DFT results

[r2SCAN+rVV10] Y2Ga7 (P-3m1): r2SCAN+rVV10 work of adhesion W_ad with Cu(111) = 2.20 J/m2, excess energy per unit area of the interface with copper (111) at the r²SCAN+rVV10 level = 0.66 J/m2, r2SCAN+rVV10 wetting ratio with Cu(111) = 0.592